With r²SCAN, we obtain for ordered AgIn0.5Ga0.5O2 [P-3m1, trigonal] a formation enthalpy of -1.28 eV atom⁻¹. Calculations on triclinic CuO4W with LDA yield a formation enthalpy of -1.87 eV atom⁻¹. Experiment gives it a formation enthalpy of -1105 kJ/mol (298 K). With r²SCAN, we obtain for TiSiO4 [F-43m] a formation enthalpy of -3.09 eV atom⁻¹. Calculations on Ba9Pb16Zr6Ti2O25Se2S14 [Fmm2] with r²SCAN yield a formation enthalpy of -2.27 eV atom⁻¹. Calculations on Cd5MgS5Se [P3m1] with PET-MAD-S 1.6 (machine-learned potential) yield a formation enthalpy of -0.95 eV atom⁻¹. With r²SCAN, we obtain for AgAuSc2 [Fm-3m, cubic] a formation enthalpy of -0.60 eV atom⁻¹. With GGA-PBEsol, we obtain for ordered AlSe0.5S0.5 [Cmmm, orthorhombic] (1 + 1 superlattice) a formation enthalpy of -0.65 eV atom⁻¹. With r2SCAN+rVV10, we obtain for F4O2Rh [P-1, triclinic] a formation enthalpy of -1.17 eV atom⁻¹.